{"compound": "Ga4P2AsSb", "space_group": "#82", "method": "GGA-PBEsol", "incompressibility [GPa]": 71}
{"compound": "wurtz-kesterite SnZnLi2Se4", "system": "substitutional Al on the Zn site", "method": "r2SCAN with HSE06 band edges", "number of unpaired electrons (q = +1)": 0.00, "number of unpaired electrons (q = 0)": 1, "number of unpaired electrons (q = -1)": 0.00}
{"compound": "Pt4MnW", "space_group": "#123", "method": "r²SCAN", "ρλ product along the least favorable axis [×10⁻¹⁶ Ω m²]": 25.2}
{"compound": "(01-12)-oriented Bi3In3Na2 surface", "space_group": "#156", "method": "r²SCAN", "E_surf [J m⁻²]": 0.32}
{"compound": "NiV3Zr2", "space_group": "#194", "method": "r²SCAN", "ρλ product along the least favorable axis [×10⁻¹⁶ Ω m²]": 25.5}
{"compound": "Y6C3TeS2", "space_group": "C2/m", "method": "r²SCAN", "mean atoms-in-molecules (AIM) basin volume for Y [Å³]": 14.6, "mean atoms-in-molecules (AIM) basin volume for C [Å³]": 21.7, "mean atoms-in-molecules (AIM) basin volume for Te [Å³]": 34.4, "mean atoms-in-molecules (AIM) basin volume for S [Å³]": 27.9}
{"compound": "Ni4Mg2La3", "space_group": "#12", "method": "r²SCAN", "real dielectric function ε1(633 nm)": -3.7, "ε2 at 633 nm": 19}
{"compound": "Zr2ON2", "space_group": "P1", "method": "r2SCAN + SOC", "spin-orbit-induced spin splitting in the valence band [meV]": 7, "k-linear spin-splitting coefficient of the valence band [eV Å]": 0.07, "CB spin splitting [meV]": 0.00}